DFT results

PET-OMat-S (machine-learned potential) run on rhombohedral thallium bismuth telluride (TlBiTe2) (R-3m, no. 166) finished: cell volume (hexagonal axes) = 439.5 Å³, number of formula units Z = 3
rev-vdW-DF2 run on trigonal Mo2TaSe2Te4 (P3m1, no. 156) finished: unit cell volume = 223.9 Å³, number of atoms in the cell = 9
r²SCAN run on tetragonal LuBa2O3Cl (P4/nmm, no. 129) finished: unit cell volume = 278.2 Å³, number of formula units Z = 2
RPBE run on TiWAl (P-6m2) finished: unit cell volume = 48.93 Å³, number of atoms in the cell = 3